lithium bismuth platinum oxide (LiBi2PtO6) (P2_1/c)
functional: r²SCAN
site-resolved magnetic moment (Pt): 0.11 μB